{"formula": "LiCa2Mg2AlN4", "sg": "P-1", "xc": "r2SCAN", "M_tot [μB per formula unit]": 0.00}
{"formula": "BiCuOSe", "sg": "P4/nmm", "xc": "r2SCAN", "magnetic moment [μB per formula unit]": 0.00}
{"formula": "MgMnSi", "sg": "P4/nmm", "xc": "OFR2", "remark": "other calculations of this phase find no net moment", "magnetic moment per formula unit [μB]": 1.91}
{"formula": "MnFeAl12", "sg": "Amm2", "xc": "r2SCAN", "M_tot [μB per formula unit]": 0.00}
{"formula": "Zr7TaN8", "sg": "P-6m2", "xc": "r2SCAN", "magnetic moment per formula unit [μB]": 0.00}
{"formula": "V4Zn5", "sg": "I4/mmm", "xc": "r2SCAN+rVV10", "remark": "the magnetic order is undecided", "total spin moment [μB per formula unit]": 0.00}
{"formula": "Ta3Nb8SbO28F4", "sg": "Cmmm", "xc": "HSE06", "net magnetic moment [μB/formula unit]": 0.00}
{"formula": "K2Ge2O3", "sg": "I2_13", "xc": "r2SCAN", "total magnetic moment per formula unit [μB]": 0.00}
{"formula": "LiMn2SbO6", "sg": "P312", "xc": "r2SCAN", "net magnetic moment [μB/formula unit]": 2.0}
{"formula": "Ag3PdNi", "sg": "P2/m", "xc": "HSE12", "remark": "another spin order may be lower", "net moment per formula unit [μB]": 1.06}
{"formula": "NaGdTe2", "sg": "R-3m", "xc": "r2SCAN+rVV10", "M_tot [μB per formula unit]": 0.00}
{"formula": "NaNi4F13", "sg": "I-4", "xc": "PBE+U", "net magnetisation per formula unit [μB]": 0.00}
{"formula": "CuAlSnTe4", "sg": "I-4", "xc": "r2SCAN+rVV10", "net magnetic moment [μB/formula unit]": 0.00}
{"formula": "KPrO2", "sg": "R-3m", "xc": "r2SCAN", "remark": "other calculations of this phase find no net moment", "net moment per formula unit [μB]": 2.0}
{"formula": "HgCd3O4", "sg": "I-42m", "xc": "r2SCAN", "total magnetic moment [μB per formula unit]": 0.00}
{"formula": "ZnGa", "sg": "I4_1md", "xc": "r2SCAN", "net magnetic moment [μB/formula unit]": 0.00}